DFT results

Eu2MnSi2O7 (P-42_1m, No. 113) by r2SCAN => unit-cell volume 338.6 Å³, number of formula units Z 2
gallium vanadate (P2/c, No. 13) by HSE06 => cell volume 114.8 Å³, number of formula units Z 2, volume per atom 9.567 Å³
quartz (silica) (P3_121, No. 152) by PBE => unit cell volume (9 atoms) 120.4 Å³
Pt2OCl2 (I41/amd) by r2SCAN => unit cell volume (20 atoms) 417.0 Å³
CaMgRu2O6 (P312) by N12 (remark: not the ground state) => conventional cell volume 119.0 Å³, number of formula units Z 1
HfZr3Co4Zn2 (C2) by PBEsol (remark: doubtful: it relaxed to a cell whose proportions differ from the given one's by over 8%) => unit cell volume 303.2 Å³, number of formula units Z 2
AgYSe2 (P-3m1) by r2SCAN+rVV10 => unit cell volume (Z = 1) 94.76 Å³, volume per atom 23.69 Å³
ScMgRhCu (F-43m, No. 216) by r2SCAN => unit cell volume (16 atoms) 253.9 Å³, volume per atom 15.87 Å³
Au2AgPdIn2 (P-4m2, No. 115) by PET-OMat-S (machine-learned potential) => unit cell volume 132.2 Å³, number of atoms in the cell 6
MgYLuO4 (I4mm, No. 107) by LDA => unit cell volume 156.5 Å³, number of formula units Z 2
Sc2O3 (Pna21) by PBEsol => volume of the unit cell (40 atoms) 486.0 Å³, volume per atom 12.15 Å³
BaCaSn (P4/nmm) by r2SCAN+rVV10 => unit cell volume (6 atoms) 230.0 Å³
LaScO3 (R-3) by PBEsol => volume of the unit cell (hexagonal axes, 30 atoms) 421.7 Å³, volume per atom 14.06 Å³
CaPdPb (Pnma, No. 62) by PBE => unit cell volume 293.6 Å³, number of formula units Z 4
Sm2Rh2CdH2 (P4/mbm, No. 127) by r2SCAN => unit cell volume 232.4 Å³, number of formula units Z 2, volume per atom 16.60 Å³
SrRhF6 (R-3m, No. 166) by PBEsol => conventional cell volume (hexagonal axes, 24 atoms) 312.4 Å³
Pd7CuAu (Cm) by AM05 => unit cell volume 259.5 Å³, number of formula units Z 2
hafnium nitride (P6_3/mmc, No. 194) by r2SCAN => unit cell volume 93.04 Å³, number of formula units Z 4
Sn5S6 (R-3m, No. 166) by vdW-DF-cx => unit cell volume (hexagonal axes, 33 atoms) 781.5 Å³
Ti3NbCo4 (R-3m, No. 166) by PBEsol => unit-cell volume (hexagonal axes) 309.1 Å³, number of atoms in the cell 24, volume per atom 12.88 Å³
Rh3Sn (P6_3/mmc, No. 194) by r2SCAN => unit cell volume (Z = 2) 120.9 Å³
Zn3ZrS5 (Pmma, No. 51) by r2SCAN => cell volume V 367.2 Å³, number of atoms in the cell 18, volume per atom 20.40 Å³
MgLaNi2Ge2 (P-3m1) by GAM => conventional cell volume 108.8 Å³, number of formula units Z 1
Au2AgIn (P-6m2, No. 187) by PBE => unit cell volume 77.60 Å³, number of atoms in the cell 4, volume per atom 19.40 Å³